DFT results

Calculations on Ag6TaNbTe8 in P-4m2 with HSE yield a calculated band-gap energy (incl. SOC) of 1.57 eV.